First-principles data

r²SCAN gives TaRuP (Pnma) a D_calc of 12.42 g cm⁻³, a cohesive energy per atom of 6.72 eV atom⁻¹ and a density of states at the Fermi energy of 0.20 per eV per atom.

PBE+rVV10L predicts that rock-salt LaP (Fm-3m) (at 2 GPa) (remark: doubtful) has a DOS within ~0.2 eV of E_F of 0.106 states/eV per atom.

PBE+D3(BJ) gives an isolated sheet of MoReS4 (Pm) (1 layer) a cleaving energy of 0.58 J/m².

PBE predicts that BeB6 (C2/m) has a shear modulus of elasticity of 156 GPa and a modulus of elasticity of 376 GPa.